First-principles data

Compound, Space group, Functional, Result
monoclinic Zn3Al2Sn3N8, #7, r2SCAN+rVV10, volume of the conventional unit cell 401.3 Å³; number of formula units Z 2
trigonal Cs3Pr2AuTe4, #164, GGA-PBE, volume of the conventional unit cell 438.2 Å³; number of atoms in the cell 10; volume per atom 43.82 Å³
monoclinic Rh2Bi2SeS, #4, r2SCAN+SOC, volume of the conventional unit cell (12 atoms) 246.0 Å³; volume per atom 20.50 Å³
rhombohedral Ba7Ga10, #166, r2SCAN meta-GGA, volume of the conventional unit cell (hexagonal axes) 1482 Å³; number of atoms in the cell 51
C14 SrMg2, P63/mmc, r2SCAN meta-GGA, volume of the conventional unit cell (Z = 4) 377.0 Å³
nichromite (NiCr2O4), -, GGA-PBEsol, volume of the conventional unit cell 548.8 Å³; number of atoms in the cell 56
orthorhombic BaCaZnP2, #36, SG4, volume of the conventional unit cell (Z = 4) 478.2 Å³
cinnabar-type CdTe, -, Stillinger-Weber (force field), volume of the conventional unit cell (6 atoms) 192.3 Å³
Ag2PbGeS4, C2/m, GGA-PBEsol, volume of the conventional unit cell (16 atoms) 313.0 Å³
Hf2Co, P-3m1, optB88-vdW, volume of the conventional unit cell 106.5 Å³; number of atoms in the cell 6
monoclinic Sc4SiGeS2, #10, MACE-MPA-0 (machine-learned potential), volume of the conventional unit cell 153.4 Å³; number of atoms in the cell 8
tetragonal Ba2AuSb, #123, vdW-DF3-opt1, volume of the conventional unit cell 135.2 Å³; number of formula units Z 1; volume per atom 33.81 Å³
monoclinic La4Ge2Br3Cl, #8, rVV10, volume of the conventional unit cell 659.5 Å³; number of formula units Z 2
hexagonal La2Pt8NiPd, #191, r2SCAN meta-GGA, volume of the conventional unit cell (24 atoms) 435.8 Å³
Co2Mn3O8, Pmn21, r2SCAN meta-GGA, volume of the conventional unit cell (Z = 2) 257.9 Å³
monoclinic ZrHf2IrSi4, #6, GGA-PBEsol, volume of the conventional unit cell 128.3 Å³; number of formula units Z 1
Tl3TaS4, P-43m, r2SCAN meta-GGA, volume of the conventional unit cell 287.2 Å³; number of formula units Z 1; volume per atom 35.90 Å³
rhombohedral Sr3MnRuO6, #167, PBE+U, volume of the conventional unit cell (hexagonal axes) 929.3 Å³; number of atoms in the cell 66
rhombohedral CdZnSe2, #160, GGA-PBEsol, volume of the conventional unit cell (hexagonal axes) 301.5 Å³; number of formula units Z 3; volume per atom 25.13 Å³
trigonal CaCuTeI, #156, HSE06+D3, volume of the conventional unit cell (Z = 1) 113.3 Å³; volume per atom 28.32 Å³
monoclinic Ga4P2SbAs, #6, MACE-MPA-0 (machine-learned potential), volume of the conventional unit cell (8 atoms) 189.6 Å³
rhombohedral Sc8Ge3PSe4, #166, r2SCAN meta-GGA, volume of the conventional unit cell (hexagonal axes) 986.9 Å³; number of formula units Z 3
orthorhombic ordered Ta0.375Nb0.625, #47, MS2, volume of the conventional unit cell 143.2 Å³; number of atoms in the cell 8
monoclinic Bi4AsTe2Se2Br, #8, PBE+D3(BJ), volume of the conventional unit cell (20 atoms) 607.3 Å³; volume per atom 30.37 Å³
orthorhombic ordered AlP0.5As0.5, #26, MACE-MPA-0 (machine-learned potential), volume of the conventional unit cell 176.9 Å³; number of atoms in the cell 8; volume per atom 22.11 Å³
zircon-type ScVO4, -, vdW-DF-cx, volume of the conventional unit cell (24 atoms) 281.4 Å³
tetragonal Sc2CoAl, #123, MACE-MPA-0 (machine-learned potential), volume of the conventional unit cell (Z = 1) 68.72 Å³
orthorhombic Au3Cu, #47, PET-MAD-S 1.6 (machine-learned potential), volume of the conventional unit cell (Z = 1) 64.97 Å³
tetragonal In3PSb2, #139, PET-OMAD-S (machine-learned potential), volume of the conventional unit cell (Z = 2) 302.3 Å³
rhombohedral NaLaIn2Cl6, #146, vdW-DF-cx, volume of the conventional unit cell (hexagonal axes) 923.7 Å³; number of atoms in the cell 30
tetragonal NbSiP, #129, GGA-PBEsol, volume of the conventional unit cell (6 atoms) 88.98 Å³
zircon-type LuPO4, -, PET-OMat-S+D3(BJ) (machine-learned potential), volume of the conventional unit cell 272.4 Å³; number of atoms in the cell 24